{"compound": "tetragonal Bi2MgO6(110) covered by cubic Au(110)", "method": "r2SCAN+rVV10", "shortest distance across [Å]": 2.12, "interface dipole [eV]": -1.81}